With DFT (r2SCAN), we obtain for the neutral V_Sc defect in Al1 Sc1 [I4̄, No. 82] a change of the net moment by a vacancy of -2.54 μB.
With DFT (r2SCAN), we obtain for post-perovskite calcium ruthenium trioxide a mean spins with what they induce (Ru) of 1.77 μB.
With r²SCAN + SOC, we obtain for Ba1 In2 O6 Sr2 [I4mm, No. 107] a valence spin splitting of 0.00 meV and a conduction spin splitting of 0.00 meV.
Calculations on Mo2 Ni5 Pt2 [C2/m, No. 12] with DFT (r2SCAN) yield a unscreened plasma energy of free electrons of 2.91 eV, a least unscreened plasma energy over polarisations of 2.29 eV, a lowest plasmon of 21.59 eV, a plasmonic quality −ε1/ε2 at 633 nm of 0.10, a sunlight absorbed by an opaque piece of 32 % and a daylight through a 10 nm film of 9 %.
With DFT (r2SCAN), we obtain for Rb₂UO₂Cl₄·2H₂O [P1̄, No. 2] a vibrational free energy (50 K) of 108 meV/atom, a vibrational free energy (100 K) of 103 meV/atom, a vibrational free energy (200 K) of 84 meV/atom, a vibrational free energy (298 K) of 56 meV/atom, a vibrational free energy (600 K) of -64 meV/atom and a vibrational free energy (1000 K) of -276 meV/atom.
With r²SCAN+U, we obtain for MnS3O9 [Cc] a computed least direct gap of 2.08 eV.
With DFT (r2SCAN), we obtain for CaYSc2S4 [P2/m] an absorption of a small sphere in water (400 to 700 nm) of 44 μm²/μm³ and an absorption of a small sphere in water (700 to 1350 nm) of 10 μm²/μm³.
Calculations on As1 S5 Sc5 [C2/m, No. 12] with DFT (r2SCAN) yield a plasma energy of 3.7 eV, a root mean square Fermi speed of 0.58 ×10⁶ m/s, a coupling weighted logarithmic mean phonon energy of 25 meV, a coupling weighted root mean square phonon energy of 28 meV, a lambda times mean square phonon energy of 200 meV² and a phonon energy below which half of lambda lies of 25 meV.
Calculations on HfW2VO8 [C222] (on the lattice of HfTi2VO8) with hybrid DFT (HSE06) yield a magnetic moment of 0.08 μB per atom.
Calculations on the (001) C5 Hf4 Zr1 surface [I4/m, No. 87] (9.2 Å film) with DFT (PBEsol) yield a density of states within about 0.2 eV of the Fermi level of 0.180 states/eV per atom.
With r²SCAN+U, we obtain for La2FeSnO6 [R-3] an electron mass (in the ab plane) of 0.87 m_e and an electron mass (along c) of 0.55 m_e.
With DFT (r2SCAN), we obtain for Nb2P4O15 [P21] (remark: signs depend on the cell's orientation) a Pockels coefficient (r22) of 0.66 pm/V, a Pockels coefficient (r63) of -0.42 pm/V, a Pockels coefficient (r43) of 0.26 pm/V, a Pockels coefficient (r61) of 0.26 pm/V, a Pockels coefficient (r32) of 0.22 pm/V and a Pockels coefficient (r52) of -0.08 pm/V.
Calculations on Co6 Ge1 Si2 Zn3 [Cmmm, No. 65] (+1% biaxial strain in the (001) plane) with DFT (r2SCAN) yield a lowest optical phonon at the zone centre (negative if imaginary) of 123.4 cm⁻¹.
With r²SCAN+rVV10, we obtain for amorphous Ge₇Se₅₅Te₃₈ (remark: a learned potential made the glass; this method failed its lab check; its conductivities tend to be low) a Allen-Feldman thermal conductivity (600 K) of 0.133 W/(m K).
Calculations on KLiAgBr3 [P21/m] with r²SCAN + SOC yield a valence spin splitting of 0.00 meV, a valence spin splitting coefficient α of 0.00 eV Å, a conduction spin splitting of 0.00 meV and a conduction spin splitting coefficient α of 0.00 eV Å.
Calculations on the S_N defect in wurtzite aluminum nitride [P6₃mc, No. 186] with hybrid DFT (HSE06) (remark: at or just beyond a band edge in HSE06) yield a transition level above valence band (0/-1) of 5.71 eV and a transition level below conduction band (0/-1) of -0.11 eV.
With DFT (r2SCAN), we obtain for Ca1 Pt1 Zn2 [Pnma, No. 62] a field gradient Vzz (Ca) of -2.66 ×10²¹ V/m², a field gradient's asymmetry (Ca) of 0.97, a quadrupole coupling size (Ca) of 2.62 MHz, a highest NQR line (Ca) of 0.505 MHz, a field gradient Vzz (Zn) of 9.48 ×10²¹ V/m² and a field gradient's asymmetry (Zn) of 0.55.
Calculations on Tl2Ti(IO3)6 [R-3] with DFT (r2SCAN) yield a nearest neighbours (I–O) of 1.80 Å, a nearest neighbours (Ti–O) of 1.95 Å and a nearest neighbours (Tl–O) of 2.94 Å.
Calculations on Au1 Rb1 S2 [Pmmm, No. 47] with DFT (PBEsol) (remark: doubtful) yield a static dielectric constant of 9.2.
Calculations on Ca1 La1 P2 Pd5 [P4/mmm, No. 123] with DFT (r2SCAN) yield a reflectance (450 nm) of 50 %, a reflectance (550 nm) of 53 %, a reflectance (633 nm) of 58 % and a reflectance (650 nm) of 59 %.
With DFT (r2SCAN), we obtain for Pd1 Rh1 Sr4 [C2/c, No. 15] a field gradient Vzz (Rh) of -6.61 ×10²¹ V/m², a field gradient's asymmetry (Rh) of 0.62, a field gradient Vzz (Pd) of -3.31 ×10²¹ V/m², a field gradient's asymmetry (Pd) of 0.99, a quadrupole coupling size (Pd) of 52.9 MHz and a highest NQR line (Pd) of 14.0 MHz.
Calculations on Bi1 Te6 Tl9 [I4/m, No. 87] with r²SCAN+rVV10 yield an energy above hull of 0.0 meV/atom, a cohesive energy of 2.78 eV/atom, a density of 9.00 g/cm³ and a formation energy with spin-orbit coupling of -0.294 eV/atom.
With GW (G0W0@r²SCAN), we obtain for Ca1 F6 Fe1 [P1̄, No. 2] a distance between the two spins' valence tops of 1.66 eV, a distance between the two spins' conduction bottoms of 0.96 eV, a quasiparticle weight at valence top of 0.75 and a quasiparticle weight at conduction bottom of 0.71.
With DFT (r2SCAN), we obtain for EuAl₂CmO₆ [Imm2, No. 44] a formation energy of -3.37 eV per atom.